Calculated properties

La2ScAlO6 (P21/c) by r²SCAN with HSE06 band edges (remark: only lower bounds) -> p type limit above valence band 0.81 eV, n type limit below conduction band 0.78 eV